BeSiP2 (I-42d) by G0W0 from r2SCAN => electron Fermi-surface complexity factor from one-shot GW 3.9, electron effective mass m* from single-shot GW along the axis of smallest mass 0.33 m_0, G0W0 electron effective mass along the heaviest direction 0.38 m_0, assured Fermi surface complexity factor for electrons from G0W0 1.3, assured conduction-band density of states effective mass in the G0W0 approximation 0.42 m_0